Calculated properties

Compound	Symmetry	Theory	Result
As1 Pt6 Si1 Sr2	R-3m, rhombohedral	r²SCAN	field gradient Vzz (As) 0.95 ×10²¹ V/m²; field gradient's asymmetry (As) 0.00; quadrupole coupling size (As) 7.13 MHz; highest NQR line (As) 3.56 MHz
C5H13NO7	P21, monoclinic	r2SCAN+rVV10	field gradient Vzz (N) 2.38 ×10²¹ V/m²; field gradient's asymmetry (N) 0.40; quadrupole coupling size (N) 1.18 MHz; highest NQR line (N) 1.00 MHz
Ca2Ir5B4	Fmmm	r²SCAN	field gradient Vzz (Ca) 2.67 ×10²¹ V/m²; field gradient's asymmetry (Ca) 0.99; quadrupole coupling size (Ca) 2.64 MHz; highest NQR line (Ca) 0.506 MHz; field gradient Vzz (B) 0.95 ×10²¹ V/m²; field gradient's asymmetry (B) 0.75
Ga4 Ni1 Ru2 Y1	R-3m, rhombohedral	r²SCAN	field gradient Vzz (Y) 0.40 ×10²¹ V/m²; field gradient's asymmetry (Y) 0.00; field gradient Vzz (Ni) -0.31 ×10²¹ V/m²; field gradient's asymmetry (Ni) 0.00; quadrupole coupling size (Ni) 1.20 MHz; highest NQR line (Ni) 0.600 MHz